Calculated properties

According to TM, La2GaAl2Sn [P-6m2] has a unit cell volume of 149.6 Å³, a number of formula units Z of 1 and a volume per atom of 24.93 Å³.
According to DFT (r2SCAN), Pt2Ag3 [Pm] has a conventional cell volume (Z = 2) of 163.0 Å³.
According to MACE-MPA-0 (machine-learned potential), tetragonal Nb$_{3}$Mo$_{3}$C$_{4}$ [P4mm, no. 99] has a cell volume V (Z = 1) of 123.8 Å³.
According to MACE-MPA-0 (machine-learned potential), UAu2B2C [I4/mmm] has a unit-cell volume of 161.9 Å³, a number of formula units Z of 2 and a volume per atom of 13.49 Å³.
At the DFT (r2SCAN) level, hexagonal ScCuGe [P6$_{3}$mc, no. 186] shows a cell volume of 97.74 Å³ and a number of formula units Z of 2.
At the DFT (PBEsol) level, trigonal Mg$_{3}$Zn$_{3}$Se$_{2}$Te$_{4}$ [P3m1, no. 156] shows a cell volume V of 339.3 Å³, a number of atoms in the cell of 12 and a volume per atom of 28.28 Å³.
At the DFT (r2SCAN) level, tetragonal Ba$_{3}$SnO$_{5}$ [I4/mcm, no. 140] shows a volume of the conventional unit cell (Z = 4) of 664.6 Å³.
According to DFT (PBE), MgCdGe [I-4m2] has a cell volume of 143.0 Å³ and a number of formula units Z of 2.
According to DFT (PBEsol), rhombohedral InB$_{4}$As$_{2}$P$_{3}$ [R3m, no. 160] has a volume of the unit cell (hexagonal axes) of 440.2 Å³ and a number of atoms in the cell of 30.
At the rVV10 level, 2H graphite (C) shows a cell volume V of 35.63 Å³ and a number of atoms in the cell of 4.
At the r2SCANh level, orthorhombic LiEuPSe$_{4}$ [Ama2, no. 40] shows a unit cell volume (Z = 4) of 733.0 Å³.
At the PBE+D3(BJ) level, WMoSe2Te2 [P3m1] shows a conventional cell volume (6 atoms) of 130.9 Å³ and a volume per atom of 21.82 Å³.
According to DFT-LDA, Pb3Sb [Pm] has a conventional cell volume of 118.0 Å³ and a number of formula units Z of 1.
According to DFT-LDA, ScCuOS [P4/nmm] has a unit-cell volume (8 atoms) of 102.5 Å³.
According to DFT (PBEsol), trigonal Pd$_{2}$In$_{3}$ [P$\bar{3}$m1, no. 164] has a unit cell volume (5 atoms) of 97.59 Å³.
According to r2SCANh, trigonal Y$_{7}$As$_{3}$Se$_{6}$ [P$\bar{3}$1m, no. 162] has a cell volume of 437.6 Å³ and a number of atoms in the cell of 16.
According to rVV10, ZnAl2SiAs4 [I-42m] has a cell volume of 370.8 Å³, a number of formula units Z of 2 and a volume per atom of 23.17 Å³.
At the r2SCAN+rVV10 level, Zr3CO4 [R-3m] shows a cell volume V (hexagonal axes) of 277.4 Å³ and a number of formula units Z of 3.
At the DFT (PBEsol) level, tetragonal K$_{2}$NbRuO$_{6}$ [P4/mmm, no. 123] (remark: doubtful) shows a conventional cell volume (10 atoms) of 120.3 Å³ and a volume per atom of 12.03 Å³.
At the DFT (r2SCAN) level, rhombohedral La$_{2}$PtAu [R3m, no. 160] shows a unit cell volume (hexagonal axes, 12 atoms) of 345.7 Å³.
According to DFT (r2SCAN), monoclinic CaZnP [C2/m, no. 12] has a cell volume (Z = 4) of 253.1 Å³.
At the PBE0 level, monoclinic KInS$_{2}$ [C2/c, no. 15] shows a volume of the unit cell of 1832 Å³ and a number of atoms in the cell of 64.
According to PET-OMat-S+D3(BJ) (machine-learned potential), tetragonal GaAl$_{6}$As$_{7}$ [I$\bar{4}$m2, no. 119] has a unit cell volume of 638.4 Å³ and a number of formula units Z of 2.
According to DFT (r2SCAN), hexagonal Mg$_{2}$Ga [P6$_{3}$/mmc, no. 194] has a cell volume (Z = 2) of 122.6 Å³.
According to MACE-MPA-0 (machine-learned potential), Nb4VW3 [Cmmm] has a cell volume (Z = 2) of 268.2 Å³.
At the DFT (r2SCAN) level, hexagonal SrScZn$_{4}$ [P6/mmm, no. 191] shows a unit cell volume of 124.9 Å³ and a number of atoms in the cell of 6.
According to PBE+D3(BJ), monoclinic HfVSe$_{4}$ [P2/m, no. 10] has a cell volume V of 128.7 Å³, a number of atoms in the cell of 6 and a volume per atom of 21.46 Å³.
At the r2SCAN+D3(BJ) level, rhombohedral Al$_{2}$SeS [R3m, no. 160] shows a unit cell volume (hexagonal axes) of 278.5 Å³ and a number of formula units Z of 3.
At the DFT (r2SCAN) level, tetragonal Zr$_{6}$PdZn [I4/mmm, no. 139] shows a conventional cell volume (16 atoms) of 334.4 Å³.
At the GFN1-xTB (tight binding) level, In5NAs4 [I4/mmm] shows a conventional cell volume of 361.6 Å³ and a number of formula units Z of 2.
According to DFT (PBEsol), trigonal TaNb$_{2}$TiCo$_{8}$ [P3m1, no. 156] has a volume of the conventional unit cell (Z = 1) of 145.5 Å³ and a volume per atom of 12.13 Å³.
According to r2SCAN+SOC, hexagonal La$_{6}$In$_{2}$Al [P$\bar{6}$2m, no. 189] has a volume of the unit cell (Z = 1) of 301.0 Å³.